Calculations on AlIBr2 in Cm (temperature: 300, carriers: holes, doping: 19) with AMSET in r2SCAN with spin-orbit coupling yield an AMSET-calculated hole mobility μh at 300 K of 14 cm²/Vs and a thermoelectric power from AMSET for 10¹⁹ holes/cm³ at 300 K of 351 μV K⁻¹.
Calculations on Sn3S4Se2 in P-3m1 with PBE+D3(BJ) yield an E_form of -0.46 eV/atom.